DFT results

crystal & space group & system & method & remark & result \\
\hline
CsRbPb$_{2}$As$_{2}$ & P3m1 & - & r2SCAN shifted to the HSE06 gap + SOC & - & long-wavelength refractive index 3.39; electronic contribution to the dielectric constant 11.5; refractive index at a wavelength of 589 nm 3.50; static electronic birefringence 0.622; birefringence (λ = 589 nm) 0.925; threshold energy for direct absorption of 1 per micrometer 0.54 eV \\
Y$_{6}$GaSe$_{3}$S$_{2}$ & C2/m & - & DFT (r2SCAN) & - & Y 4d contribution to N(E$_{F}$) in states per eV per Y atom 0.57; Ga 4s contribution to N(E$_{F}$) in states per eV per Ga atom 0.004; Ga 4p contribution to N(E$_{F}$) in states per eV per Ga atom 0.21; Se 4p contribution to N(E$_{F}$) in states per eV per Se atom 0.080; S 3p contribution to N(E$_{F}$) in states per eV per S atom 0.050 \\
triclinic rubidium niobate & - & electron transport & r2SCAN + SOC & The electrons are so heavy that they may hop rather than move in bands, which the calculation assumes & thermoelectric power (TEP) at 300 K with doping of 1e+18 per cubic centimetre -690 μV/K; thermoelectric power (TEP) at 300 K with doping of 1e+19 per cubic centimetre -492 μV/K; thermoelectric power (TEP) at 300 K with doping of 1e+20 per cubic centimetre -296 μV/K; thermoelectric power (TEP) at 300 K with doping of 1e+21 per cubic centimetre -110 μV/K \\
Sc$_{2}$CoSn$_{2}$ & I4$_{1}$/amd & - & DFT (r2SCAN) & - & modulus of the Co atomic spin moment with SO coupling 0.98 μB; total spin magnetic moment with spin-orbit coupling 0.99 μB per formula unit \\